First-principles data

Ba24LaO25 (I4/m)
functional: r2SCAN
unit-cell volume (100 atoms): 2108 Å³

LiZnP (F-43m)
functional: r2SCAN
unit-cell volume (Z = 4): 185.8 Å³

HfNbCu2Si4 (P4mm)
functional: PBEsol
unit-cell volume (8 atoms): 114.1 Å³

tetragonal H8Si (I-4m2)
functional: HSE06+D3
unit-cell volume: 214.1 Å³
number of formula units Z: 2
volume per atom: 11.89 Å³

monoclinic CdF2·2H2O (C2/m)
functional: r2SCAN+rVV10
unit-cell volume: 171.5 Å³
number of formula units Z: 2

tetragonal Ni2RuSi5Ti2 (P4/mmm)
functional: r2SCAN+rVV10
unit-cell volume (Z = 1): 126.2 Å³

cubic BaGeHgSr (F-43m)
functional: r2SCAN
unit-cell volume: 514.1 Å³
number of atoms in the cell: 16
volume per atom: 32.13 Å³

beta-PtTi
functional: MEAM (force field)
unit-cell volume (Z = 1): 32.16 Å³

orthorhombic C2Hf2MoN (Imm2)
functional: PBEsol
unit-cell volume (Z = 2): 135.8 Å³

monoclinic FeIr8Ru2 (Cm)
functional: PBEsol
remark: not the ground state
unit-cell volume: 300.5 Å³
number of atoms in the cell: 22
volume per atom: 13.66 Å³

orthorhombic SbH3 (stibine) (Ama2)
functional: vdW-DF3-opt2
unit-cell volume (16 atoms): 283.8 Å³

monoclinic Cd3Se4TeZn2 (Cm)
functional: PET-MAD-S 1.6 (machine-learned potential)
unit-cell volume: 546.1 Å³
number of formula units Z: 2
volume per atom: 27.30 Å³

tetragonal Ti5VZn4 (P4/mmm)
functional: r2SCAN
unit-cell volume (Z = 1): 154.0 Å³

La2MnSiN4 (P2221)
functional: r2SCAN
unit-cell volume: 226.7 Å³
number of formula units Z: 2

monoclinic CdMgO2 (Cm)
functional: MACE-MPA-0 (machine-learned potential)
unit-cell volume (16 atoms): 230.9 Å³

TaH2 (Fm-3m)
functional: LDA
unit-cell volume: 89.19 Å³
number of formula units Z: 4

hexagonal Bi2Se3 (bismuth selenide) (P6_3cm)
functional: r2SCAN+rVV10
unit-cell volume: 309.5 Å³
number of atoms in the cell: 10

orthorhombic FeO10Sr9 (Pmmm)
functional: r2SCAN+U
unit-cell volume (20 atoms): 332.2 Å³

tetragonal Au8Nb (I4/mmm)
functional: r2SCAN
unit-cell volume (18 atoms): 317.7 Å³

TaNb2Pd6Al3 (Cmmm)
functional: HSE06
unit-cell volume: 360.5 Å³
number of formula units Z: 2

cubic Cr4GaTe8 (F-43m)
functional: r2SCAN
unit-cell volume (Z = 4): 1446 Å³
volume per atom: 27.80 Å³

spinel CdS4Y2 (Fd-3m)
functional: HSE06
unit-cell volume (56 atoms): 1422 Å³

monoclinic PtZnZr4 (C2/m)
functional: PBEsol
unit-cell volume: 235.0 Å³
number of formula units Z: 2

tetragonal Mn3Pt2 (P4/mmm)
functional: PET-OMat-S (machine-learned potential)
remark: not the ground state
unit-cell volume: 145.9 Å³
number of formula units Z: 2

B2AsSb (P3m1)
functional: SevenNet-l3i5 (machine-learned potential)
unit-cell volume: 63.07 Å³
number of formula units Z: 1

rock-salt strontium sulfide (Fm-3m)
functional: PBE+D3(BJ)
unit-cell volume (Z = 4): 217.9 Å³

tetragonal AuNiPt4 (P4/mmm)
functional: PBEsol
unit-cell volume (Z = 1): 87.60 Å³

cubic perovskite CsHgF3 (Pm-3m)
functional: RPBE
unit-cell volume: 108.4 Å³
number of formula units Z: 1

monoclinic AlGaLa4Ru4 (C2)
functional: HSE06
unit-cell volume: 439.8 Å³
number of formula units Z: 2
volume per atom: 21.99 Å³

trigonal Ca3O2 (P-3)
functional: r2SCAN
unit-cell volume (80 atoms): 1547 Å³

BaSc2Ac2O7 (I4/mmm)
functional: PBE
unit-cell volume (Z = 2): 367.9 Å³

S phase (Al2CuMg)
functional: r2SCAN
unit-cell volume: 258.6 Å³
number of formula units Z: 4